Calculated properties

Ta2Ca3O8 [Cmce], at a temperature of 600 K by r²SCAN => lattice thermal conductivity (a) 2.9 W/(m K), lattice thermal conductivity (b) 2.0 W/(m K), lattice thermal conductivity (c) 2.5 W/(m K)
In5AgSc6 [P2/m] by r²SCAN => states at the Fermi level per eV per atom of its element (Sc 3d) 0.99, states at the Fermi level per eV per atom of its element (Ag 4d) 0.084, states at the Fermi level per eV per atom of its element (In 5s) 0.020, states at the Fermi level per eV per atom of its element (In 5p) 0.18
OsLuB2 [Pnma] by r²SCAN => unscreened plasma energy of free electrons 2.02 eV, least unscreened plasma energy over polarisations 1.86 eV, lowest plasmon 21.32 eV, sunlight absorbed by an opaque piece 52 %, daylight through a 10 nm film 24 %, width of hyperbolic range 0.00 eV
Sr2LuAsO6 [Fm-3m] by r²SCAN => formation energy -2.86 eV per atom
In3TlS5 [C2/m] by r²SCAN => vibrational free energy (50 K) 30 meV/atom, vibrational free energy (100 K) 24 meV/atom, vibrational free energy (200 K) 1 meV/atom, vibrational free energy (298 K) -33 meV/atom, vibrational free energy (600 K) -178 meV/atom, vibrational free energy (1000 K) -431 meV/atom
R-3m KLaTe2(01-12) on P21 Te2O5(10-1), fit 4 by r²SCAN+rVV10 => work of separation 1.60 J/m², shortest distance across 2.18 Å, interface dipole -0.971 eV
V2O3 [P1] by r²SCAN+U => elastic constant (C24) -5.2 GPa, elastic constant (C25) 1.4 GPa, elastic constant (C26) 13.0 GPa, elastic constant (C34) 11.8 GPa, elastic constant (C35) 0.5 GPa, elastic constant (C36) 6.5 GPa
NbScO4 [F-43m] by GGA-PBEsol => static dielectric constant 4.8
TaCuZn2 [P4mm] by r²SCAN => interband ε2 (0.5 eV) 55, interband ε2 (0.75 eV) 41, interband ε2 (1 eV) 26, interband ε2 (1.25 eV) 19, interband ε2 (1.5 eV) 15, interband ε2 (2 eV) 13
Mo2UO8 [Pban] by r²SCAN => largest atomic moment 0.90 μB, magnetisation 0.00 T, lead of parallel spins over the best other order -11 meV per magnetic atom
Hg2Cu3NaGe2S8 [C2] by PET-MAD-S 1.6 (machine-learned potential) => shear modulus (Hill average) 21.87 GPa, Young's modulus (Hill average) 58.66 GPa, highest zone-centre vibration of the computed cell 377.2 cm⁻¹, energy of mixing from Na2HgGeS4 and Cu2HgGeS4 in the I-42m structure 19.88 meV/atom, Poisson's ratio (Hill average) 0.341, longitudinal speed of sound in a polycrystal 4.250 km/s
V3S5Se [Cm] by r²SCAN (remark: doubtful: it includes the strain energy of another functional's geometry) => formation energy -0.96 eV per atom
Zn3CdMg4O8 [P3m1], Fe_Zn (site 2 of 3), 1-in-12 replacement by DFT-LDA (remark: doubtful: the moment doesn't fit the electron count, so bands are partly filled on this k-mesh) => net spin moment of the cell 4.176 μB, largest spin moment on one atom 3.587 μB
LaRhSb [I41md] by r²SCAN+rVV10 => states at the Fermi level per eV per atom of its element (La 5d) 0.35, states at the Fermi level per eV per atom of its element (La 4f) 0.079, states at the Fermi level per eV per atom of its element (Rh 4d) 0.53, states at the Fermi level per eV per atom of its element (Sb 5s) 0.020, states at the Fermi level per eV per atom of its element (Sb 5p) 0.41
dhcp Pd [P63/mmc] by r²SCAN => interband ε2 (0.5 eV) 93, interband ε2 (0.75 eV) 65, interband ε2 (1 eV) 45, interband ε2 (1.25 eV) 34, interband ε2 (1.5 eV) 26, interband ε2 (2 eV) 20
KPb2LaBr8 [P2/m] by r²SCAN shifted to the HSE06 gap+SOC => refractive index at 589 nm (at 37° from c) 2.05, refractive index at 589 nm (at 38° from a) 2.10, refractive index at 589 nm (along b) 2.12